First-principles data

orthorhombic Y₂FeRh₂Ir₂B₄ in Fmmm, orthorhombic was studied in r2SCAN, where its interband ε2 at 0.5 eV equals 20, its interband ε2 at 0.75 eV equals 17, its interband ε2 at 1 eV equals 32, its interband ε2 at 1.25 eV equals 30, its interband ε2 at 1.5 eV equals 28 and its interband ε2 at 2 eV equals 25.